We ran r2SCAN+rVV10 shifted to the HSE06 gap on C6H14Bi2I8N2O4S2 [P21] and found that its refractive index at 589 nm (at 19° from a) is 2.32, its refractive index at 589 nm (along b) is 2.33 and its refractive index at 589 nm (at 22° from c) is 2.39. When Ca(OH)Cl [P63mc] is calculated with DFT (r2SCAN), the mean on site force constant (Ca) is 118 N/m, the mean on site force constant (O) is 354 N/m, the mean on site force constant (H) is 280 N/m and the mean on site force constant (Cl) is 53 N/m. We ran r2SCAN+U on CrCuCsF6 [Imma] and found that its largest spin moment within a sphere is 2.39 μB. When BeCdTe2 [P-4m2] is calculated with r2SCAN+rVV10, the field gradient Vzz (Te) is -8.35 ×10²¹ V/m² and the field gradient's asymmetry (Te) is 0.04. We ran DFT (r2SCAN) on the (10-2) surface of monoclinic WO3 [P21/c] (ending in W over O, from the bulk band edges) and found that its surface ionization energy is 8.65 eV. When LuSeO3F [P21/m] is calculated with DFT (r2SCAN), the field gradient Vzz (F) is 4.58 ×10²¹ V/m² and the field gradient's asymmetry (F) is 0.22. We ran r2SCAN+U on HfCoLa2O6 [P21/c] and found that its energy above hull is 2 meV/atom, its density is 7.65 g/cm³ and its formation energy with spin-orbit coupling is -3.355 eV/atom. When Ti2CaSrO6 [Pmc21] (300 K) is calculated with DFT (r2SCAN), the frequency below which heat is carried in 100 nm grains (50%) is 175 cm-1 and the frequency below which heat is carried in 100 nm grains (90%) is 379 cm-1.